{"formula": "monoclinic Sc4As2PS", "sg": "P2/m", "xc": "DFT (r2SCAN)", "44 component of the elastic stiffness tensor in Voigt notation [GPa]": 80.4, "55 component of the elastic stiffness tensor in Voigt notation [GPa]": 80.4, "66 component of the elastic stiffness tensor in Voigt notation [GPa]": 67.3, "15 component of the elastic stiffness tensor in Voigt notation [GPa]": -17.3, "25 component of the elastic stiffness tensor in Voigt notation [GPa]": 16.8, "35 component of the elastic stiffness tensor in Voigt notation [GPa]": -0.5}
{"formula": "monoclinic In2ZrSe3", "sg": "P2_1/m", "xc": "r2SCAN+rVV10", "shear modulus [GPa]": 11.9, "Young's modulus of elasticity [GPa]": 30.5, "Poisson's ratio": 0.29, "crystallographic density Dx [g cm⁻³]": 5.69, "hydrostatic bulk modulus [GPa]": 22.3, "universal elastic anisotropy index": 4.0}
{"formula": "monoclinic Ba3Si2As4", "sg": "C2/c", "case": "at 600 kelvin", "xc": "r2SCAN+rVV10", "a-axis lattice thermal conductivity of a single 100 nm grain [W/mK]": 0.68, "intragranular κ_lat along the b axis (grain size 100 nm) [W/mK]": 0.57, "lattice thermal conductivity along the c axis within a single 100 nm grain [W/mK]": 0.59}
{"formula": "cubic NiRhCuAl", "sg": "F-43m", "xc": "DFT (r2SCAN)", "incompressibility [GPa]": 200}
{"formula": "cubic Cu", "sg": "Fm-3m", "case": "+1.5% (110) biaxial strain, out-of-plane dimension fixed", "xc": "MN12-L", "electronic density of states near the Fermi level (within about 0.2 eV) [states/eV per atom]": 0.289, "mean carrier speed at the Fermi energy [10⁵ m/s]": 11.39}
{"formula": "orthorhombic GaCrSiO5", "sg": "Pnma", "xc": "DFT (r2SCAN)", "formation energy from the elements [eV/atom]": -2.5}
{"formula": "tetragonal Y2Ni2In", "sg": "P4/mbm", "xc": "DFT (r2SCAN)", "average partial charge on yttrium by Bader partitioning [e]": 1.56, "average partial charge on nickel by Bader partitioning [e]": -1.18, "average partial charge on indium by Bader partitioning [e]": -0.77}
{"formula": "La3BS6", "sg": "Cmc21", "case": "at 600 K", "xc": "DFT (r2SCAN)", "a-axis lattice thermal conductivity [W/mK]": 1.2, "κL,b [W/mK]": 1.0, "κph ∥ c [W/mK]": 1.5}
{"formula": "orthorhombic Cu2CdSnSe2Te2", "sg": "Fmm2", "xc": "HSE12s", "remark": "doubtful", "theoretical minimum direct energy gap [eV]": 0.689}
{"formula": "tetragonal Cs2TiBr5I", "sg": "I4mm", "xc": "DFT (LDA)", "remark": "doubtful", "me* [m0]": 2.21}
{"formula": "tetragonal Ta3Zn", "sg": "P4/mmm", "xc": "DFT (r2SCAN)", "Re(ε) at 633 nm": -3.9, "Im(ε) at 633 nm": 25}
{"formula": "Ca3Rh8B6", "sg": "Fmmm", "xc": "DFT (r2SCAN)", "L* value": 74, "colour parameter a*": 0.00, "b* (CIELAB color)": 2, "metric chroma C*ab": 2}
{"formula": "trigonal Na2(NH3)2B12H12", "sg": "P-3m1", "case": "mobile electrons", "xc": "r2SCAN with spin–orbit coupling", "900 K Seebeck coefficient when doped to 1e+18 carriers per cubic centimeter [uV/K]": -545, "900 K Seebeck coefficient when doped to 1e+19 carriers per cubic centimeter [uV/K]": -348, "900 K Seebeck coefficient when doped to 1e+20 carriers per cubic centimeter [uV/K]": -164}
{"formula": "Nb2InC MAX phase", "xc": "DFT (r2SCAN)", "pressure dependence ∂νi/∂P of the highest-frequency vibration [cm-1/GPa]": 4.0, "γi of the highest-frequency mode": 1.08, "γ_min for phonon modes with ω ≥ 50 cm-1": 1.08, "bulk modulus (K) [GPa]": 169}
{"formula": "Ti2Ta2Zn", "sg": "Fmmm", "xc": "DFT (r2SCAN)", "Ti-site μ_spin magnitude (incl. SOC) [Bohr magnetons]": 0.63}
{"formula": "InSb(110) [F-43m] deposited on Sr4P2O(001) [I4/mmm]", "xc": "r2SCAN+rVV10 with HSE06 band edges", "band offset VBM(InSb) − VBM(Sr4P2O) [eV]": 0.795, "band offset CBM(InSb) − CBM(Sr4P2O) [eV]": -1.02}